Compound & Symmetry & Case & Functional & Remark & Result \\
\hline
m-ZrO2 & - & Al-on-Zr substitution (Al_Zr) & HSE & further charges may be stable & (+/2+) thermodynamic transition level above the valence band edge 0.69 eV; (+/2+) thermodynamic transition level below the conduction band edge 4.52 eV; (−/+) thermodynamic transition level above the valence band edge 0.92 eV; (−/+) thermodynamic transition level below the conduction band edge 4.28 eV \\
Fe2Co3Ni4 & #12 & - & SevenNet-0 (machine-learned potential) & without LO-TO splitting & highest-frequency Γ mode without LO–TO splitting 242 cm⁻¹ \\
huntite-type ErFe3(BO3)4 & #155 & - & r2SCAN+U and HSE06 & - & static k value 14.2 \\
Ca2Fe2As2N & C2/m & - & r²SCAN & - & Vzz(As) 2.79 ×10²¹ V/m²; asymmetry parameter of the electric field gradient at As 0.69; modulus of the arsenic nuclear quadrupole coupling e²Qq/h 21.0 MHz; highest zero-field quadrupole resonance frequency of the As nuclei 11.3 MHz; Vzz(N) -1.37 ×10²¹ V/m²; asymmetry parameter of the electric field gradient at N 0.10 \\
ordered Cd0.75Zn0.25Se & #215 & Zn vacancy (V_Zn), at the chemical potential limit most favorable to the defect & r2SCAN+rVV10 with HSE06 band edges & - & defect formation energy of the +4 charge state for EF at the valence band edge 2.34 eV; defect formation energy of the +3 charge state for EF at the valence band edge 1.85 eV; defect formation energy of the +2 charge state for EF at the valence band edge 1.61 eV; defect formation energy of the 0 charge state for EF at the valence band edge 2.37 eV; defect formation energy of the -1 charge state for EF at the valence band edge 2.54 eV; defect formation energy of the -2 charge state for EF at the valence band edge 3.38 eV \\
HfZrRu2P2 & #115 & - & PBEsol+DMFT & - & largest long-lived d-shell local moment in the paramagnetic state 0.120 μB; largest instantaneous d-shell moment m_inst 1.453 μB; quasiparticle mass renormalization 1.064 \\
Ba2Bi2O2Te3 & C2/m & - & GGA-PBEsol & doubtful & directional harmonic mean hole mass ⟨1/mh*⟩⁻¹ 0.314 m0 \\
CdGaCl4 & #2 & - & r2SCAN+rVV10 & - & mean Bader effective charge QB of Cd 0.68 e; mean Bader effective charge QB of Ga 1.64 e; mean Bader effective charge QB of Cl -0.58 e \\